Calculated properties

When the (100) surface of Sc2Ti3Si4 (P21/c) is calculated with r2SCAN, the electron work function is 4.8 eV.